When AgMoRu [I4mm] is calculated with OFR2, the cell volume is 92.88 Å³ and the number of atoms in the cell is 6.
When AsFePt [P-62m] is calculated with PBE, the unit-cell volume is 135.2 Å³ and the number of atoms in the cell is 9.
We ran r2SCAN on Li3PdSi [R3m] and found that its unit cell volume (hexagonal axes, Z = 3) is 209.1 Å³.
When Ga2P4SiZn [I-42m] is calculated with HISS, the cell volume V (16 atoms) is 310.5 Å³ and the volume per atom is 19.41 Å³.
We ran rSCAN on L11 AgSbTe2 and found that its unit-cell volume (hexagonal axes) is 340.7 Å³ and its number of atoms in the cell is 12.
When AgNi8Sc3 [R3m] is calculated with r2SCAN, the unit cell volume (hexagonal axes, 36 atoms) is 473.8 Å³ and the volume per atom is 13.16 Å³.
We ran r2SCAN on Li5Nb5O24W3 [R3] and found that its cell volume V (hexagonal axes, Z = 3) is 1262 Å³.
We ran PBEsol on B1 INa and found that its unit cell volume is 262.8 Å³ and its number of atoms in the cell is 8.
We ran HSE06 on PtGeS [Pca21] and found that its unit cell volume (Z = 4) is 202.6 Å³.
We ran non-SCC DFTB (tight binding) on O2Si [C222_1] and found that its unit cell volume is 333.8 Å³ and its number of atoms in the cell is 24.
We ran r2SCAN+rVV10 on Br4SSnTl4 [Pm] and found that its volume of the conventional unit cell (Z = 1) is 315.0 Å³ and its volume per atom is 31.50 Å³.
When AlKO6Ru2 [Imm2] is calculated with PBEsol, the unit cell volume is 213.1 Å³ and the number of formula units Z is 2.
When Br2ClCuLi2 [P3m1] is calculated with PBE+D3(BJ), the volume of the unit cell is 109.3 Å³ and the number of formula units Z is 1.
When HfZr2S3Se3 [Cm] is calculated with r2SCAN+D3(BJ), the cell volume V is 431.0 Å³ and the number of formula units Z is 2.
When Ge2N2O [Cmc2_1] is calculated with PBE, the unit cell volume (20 atoms) is 285.2 Å³ and the volume per atom is 14.26 Å³.
We ran MACE-MPA-0 (machine-learned potential) on GaIn3Se2Te2 [F222] and found that its unit cell volume (32 atoms) is 976.6 Å³ and its volume per atom is 30.52 Å³.